When MnAl6Ga2 (P-62m) is calculated with PBEsol+DMFT, the Sommerfeld coefficient γ is 7.731 mJ/(mol K²). When Ta2CoAl3 (R-3m) is calculated with PBEsol+DMFT, the Sommerfeld coefficient γ is 13.326 mJ/(mol K²).